Simulation summary

Calculations on MgV<sub>4</sub>O<sub>4</sub>(PO<sub>4</sub>)<sub>4</sub> (P-1) with r2SCAN+U yield an elastic constant (C11) of 191 GPa, an elastic constant (C12) of 52.6 GPa, an elastic constant (C13) of 62.2 GPa, an elastic constant (C22) of 215 GPa, an elastic constant (C23) of 84.5 GPa and an elastic constant (C33) of 200 GPa.
Calculations on CuPdSe<sub>2</sub> (Pmna) with r²SCAN yield an elastic constant (C11) of 186 GPa, an elastic constant (C12) of 68.1 GPa, an elastic constant (C13) of 73.2 GPa, an elastic constant (C22) of 71.2 GPa, an elastic constant (C23) of 70.9 GPa and an elastic constant (C33) of 84.5 GPa.
With r2SCAN+rVV10, we obtain for GaNb<sub>4</sub>Te<sub>8</sub> (R3m) an elastic constant (C11) of 103 GPa, an elastic constant (C12) of 46.4 GPa, an elastic constant (C13) of 36.4 GPa, an elastic constant (C33) of 112 GPa, an elastic constant (C44) of 26.0 GPa and an elastic constant (C14) of -5.5 GPa.
With r2SCAN+rVV10, we obtain for BaMnSe2 (P21/c) an elastic constant (C11) of 56.5 GPa, an elastic constant (C12) of 33.5 GPa, an elastic constant (C13) of 23.9 GPa, an elastic constant (C22) of 52.7 GPa, an elastic constant (C23) of 29.5 GPa and an elastic constant (C33) of 59.1 GPa.
With r²SCAN, we obtain for AgCd<sub>2</sub>AlO<sub>4</sub> (I-42m) an elastic constant (C11) of 146 GPa, an elastic constant (C12) of 118 GPa, an elastic constant (C13) of 104 GPa, an elastic constant (C33) of 109 GPa, an elastic constant (C44) of 29.3 GPa and an elastic constant (C66) of 34.4 GPa.
With r²SCAN, we obtain for Sr<sub>3</sub>CaHf<sub>4</sub>O<sub>12</sub> (Pm) an elastic constant (C11) of 284 GPa, an elastic constant (C12) of 99.6 GPa, an elastic constant (C13) of 119 GPa, an elastic constant (C22) of 306 GPa, an elastic constant (C23) of 95.3 GPa and an elastic constant (C33) of 290 GPa.
With r²SCAN, we obtain for Cu<sub>2</sub>In<sub>2</sub>SiS<sub>6</sub> (Cc) an elastic constant (C11) of 93.1 GPa, an elastic constant (C12) of 26.5 GPa, an elastic constant (C13) of 30.1 GPa, an elastic constant (C22) of 85.3 GPa, an elastic constant (C23) of 26.3 GPa and an elastic constant (C33) of 89.2 GPa.
With r²SCAN, we obtain for CaCu4P2 (R-3m) an elastic constant (C11) of 197 GPa, an elastic constant (C12) of 87.2 GPa, an elastic constant (C13) of 52.9 GPa, an elastic constant (C33) of 151 GPa, an elastic constant (C44) of 32.2 GPa and an elastic constant (C14) of 29.2 GPa.
With r²SCAN, we obtain for M-type GdTaO<sub>4</sub> (C2/c) an elastic constant (C44) of 68.0 GPa, an elastic constant (C55) of 85.7 GPa, an elastic constant (C66) of 63.8 GPa, an elastic constant (C15) of 14.8 GPa, an elastic constant (C25) of -3.1 GPa and an elastic constant (C35) of -22.6 GPa.
Calculations on La<sub>2</sub>Cr<sub>2</sub>Si<sub>2</sub>N (C2/m) with r²SCAN yield an elastic constant (C11) of 199 GPa, an elastic constant (C12) of 49.7 GPa, an elastic constant (C13) of 41.1 GPa, an elastic constant (C22) of 164 GPa, an elastic constant (C23) of 73.4 GPa and an elastic constant (C33) of 169 GPa.
With r²SCAN, we obtain for ScIr5 (Cmmm) an elastic constant (C44) of 197 GPa, an elastic constant (C55) of 205 GPa and an elastic constant (C66) of 193 GPa.
Calculations on Pd<sub>2</sub>PtAs (Cmcm) with r²SCAN yield an elastic constant (C44) of 25.2 GPa, an elastic constant (C55) of 41.4 GPa and an elastic constant (C66) of 28.2 GPa.